First-principles data

Compound, Space group, Theory, Result
ordered Ba0.8Ca0.2ZrO3, "Cmmm, orthorhombic", DFT-r2SCAN, energy above hull (E_hull) 41 meV atom⁻¹; energy of cohesion 6.81 eV atom⁻¹; ρ_calc 5.82 g/cm^3
CuUCl6, "C2/m, monoclinic", r²SCAN+rVV10, energy above hull (E_hull) 19 meV atom⁻¹; energy of cohesion 3.91 eV atom⁻¹; ρ_calc 4.29 g/cm^3; formation energy per atom including spin-orbit coupling -1.676 eV atom⁻¹